DFT results

Formula & Space group & System & Theory & Remark & Cleavage energy [J/m²] \\
\hline
alpha-SnSe & Pnma & sheet, 3 layers & rev-vdW-DF2 & doubtful & 0.47 \\
Sb2Se3 (antimony selenide) & Pnma, #62 & 2D slab, N = 2 layers & PBE+D3(BJ) & - & 0.56 \\
HfSSe & P3m1 & sheet, 4 layers & PET-MAD-S 1.6+D3(BJ) (machine-learned potential) & - & 0.35 \\
S4 Ta1 W1 & Pmma, #51 & 2D slab, layer number N = 1 & PBE+D3(BJ) & - & 0.57 \\
1T-HfSe2 & P-3m1 & sheet, 1 layer & PBE+D3(BJ) & - & 0.43 \\
Se4 Sn1 Zr1 & P2/m, #10 & 2D slab, layer number N = 1 & PBE+D3(BJ) & - & 0.39 \\
Mo1 S4 Ta1 & Pmmn, #59 & 2D slab, layer number N = 1 & r2SCAN+rVV10 & - & 0.38 \\
2H-NbS2 & P63/mmc & sheet, 4 layers & PBE+D3(BJ) & - & 0.55 \\
Bi1 Sb1 Se3 & R3m, #160 & 2D slab, N = 2 layers & DFT (PBE) & doubtful: it includes the strain energy of another functional's geometry & -0.06 \\
InS & R3m & sheet, 2 layers & PET-MAD-S 1.6+D3(BJ) (machine-learned potential) & - & 0.32 \\
beta-indium monoselenide & - & 2D slab, N = 3 layers & PET-MAD-S 1.6+D3(BJ) (machine-learned potential) & - & 0.31 \\
β-magnesium chloride & P-3m1, #164 & 2D slab, layer number N = 1 & PBE+D3 & - & 0.22 \\
ordered SnSe0.5S1.5 & P-3m1, #164 & 2D slab, N = 2 layers & PBE+D3(BJ) & - & 0.36 \\
H2CdO2 & P-3m1 & sheet, 1 layer & PBEsol+D3(BJ) & - & 0.97 \\
AlCl3 (aluminum chloride) & C2/m, #12 & 2D slab, N = 2 layers & PET-MAD-S 1.6+D3(BJ) (machine-learned potential) & - & 0.22 \\
Cu1 O4 Sn3 & Pmm2, #25 & 2D slab, N = 3 layers & r2SCAN+rVV10 & - & 0.45 \\
ordered CuS0.5Te0.5 & P4mm, #99 & 2D slab, layer number N = 1 & PBE+D3(BJ) & - & 0.82 \\
2H-vanadium ditelluride & P6_3/mmc, #194 & 2D slab, layer number N = 1 & PET-OMat-S (machine-learned potential) & doubtful: it includes the strain energy of another functional's geometry & 0.00 \\
Mo1 Se1 Te1 & P-3m1, #164 & 2D slab, N = 2 layers & PBE+D3(BJ) & - & 0.65 \\
ordered ZrNCl0.5Br0.5 & R3m, #160 & 2D slab, N = 2 layers & PBE+D3(BJ) & - & 0.30 \\
2H-tungsten ditelluride & P6_3/mmc, #194 & 2D slab, N = 3 layers & rev-vdW-DF2 & - & 0.38 \\
TaSnS4 & P2/m & sheet, 2 layers & optB88-vdW & - & 0.45 \\
ordered WSe1.5Te0.5 & Pmc2_1, #26 & 2D slab, N = 2 layers & PET-OMat-S+D3(BJ) (machine-learned potential) & - & 0.58 \\
SnO (tin monoxide) & Pmn2_1, #31 & 2D slab, N = 2 layers & rev-vdW-DF2 & - & 0.31 \\